DFT results

| Compound | Space group | System | Theory | Result |
|---|---|---|---|---|
| CGe2Nb4 | Pbam, orthorhombic | - | r2SCAN | free-carrier plasma energy without interband screening 3.05 eV; minimum unscreened plasma energy over polarizations 2.69 eV; lowest plasmon frequency 19.77 eV; solar absorptance of an opaque sample 46 %; luminous transmittance of a 10 nm thick film 20 %; hyperbolic bandwidth 0.00 eV |
| In3Pd2Pt | P4/mmm, tetragonal | - | PET-MAD-S 1.6 (machine-learned potential) | elastic constant C44 52.06 GPa; ν_H 0.417; polycrystalline longitudinal sound velocity 3.498 km s⁻¹; v_t (polycrystal) 1.322 km s⁻¹; Debye temperature (elastic) 171.8 K |
| Al3N2P | P3m1, trigonal | - | HSE06 | elastic constant C33 349.2 GPa; elastic constant C44 63.27 GPa; ν_H 0.272; Vickers hardness H_V from an empirical formula 11.54 GPa; polycrystalline longitudinal sound velocity 9.130 km s⁻¹; v_t (polycrystal) 5.109 km s⁻¹ |
| TaP (001) (I4_1md) on a FeAl6 (001) (Cmcm) substrate | - | - | r2SCAN+rVV10 | minimum interfacial distance 2.61 Å; work function difference (TaP minus FeAl6) 0.0879 eV |
| GaK3O3 | C2/m, monoclinic | - | r2SCAN | elastic constant C44 17.0 GPa; elastic constant C55 31.2 GPa; elastic constant C66 14.2 GPa; elastic constant C15 -3.6 GPa; elastic constant C25 -0.9 GPa; elastic constant C35 4.4 GPa |
| O24Ti15V | P1, triclinic | - | r2SCAN+U | E_above_hull 9 meV/atom; calculated density 4.44 g/cm^3 |
| C26H20N2 | C2, monoclinic | - | HSE06 | computed E_g 2.53 eV |
| CaMgAsI | R-3m | - | HSE06 | computed energy band gap of an isolated layer 2.54 eV |
| CoGeV | Pnma, orthorhombic | - | r2SCAN | bare plasma frequency ω_pl 0.66 eV; RMS Fermi velocity 1.14 ×10⁵ m/s; bulk resistivity × electron mean free path 143 ×10⁻¹⁶ Ω m²; ħω_p,min 0.45 eV; largest intraband plasma frequency 0.78 eV; ρλ product along the best axis 111 ×10⁻¹⁶ Ω m² |
| Sr6Al7O16F | I-42d | N on O's site, site 16e at 0.04 0.2 0.73, in the growth that favours it most | r2SCAN with HSE06 band edges | formation energy (charge 0, Fermi level at VBM) 2.21 eV; formation energy (charge -1, Fermi level at VBM) 4.97 eV |
| C3Co3Cr4Y2 | C2/c, monoclinic | - | r2SCAN | magnetisation μ_0M 0.85 T; spin polarisation at the Fermi level 7 % |
| ZrTe3 (10-1) (P2_1/m) on a HfPdSn (110) (F-43m) substrate | - | - | r2SCAN+rVV10 | minimum interfacial distance 2.65 Å; interfacial dipole energy 0.35 eV |
| PdPt2Sn4 | R-3m, rhombohedral | - | PBEsol + spin-orbit coupling | T_c assuming an effective Coulomb repulsion μ* of 0.10 0.25 K; T_c assuming an effective Coulomb repulsion μ* of 0.16 0.00 K |
| Al3SiY2 | Pmm2, orthorhombic | - | r2SCAN | colour parameter L* 79; a* value 1; color parameter b* 6; CIELAB chroma C* 6 |
| CuAu-ordered Ga2AsP | P-4m2 | interstitial As, in the growth that favours it most | r2SCAN with HSE06 band edges | defect formation energy E^f for a mid-gap Fermi level 3.80 eV |
| La on Cd2SeTe(001) | - | - | r2SCAN | interfacial energy per unit area (γ_int) -3.68 J m-2 |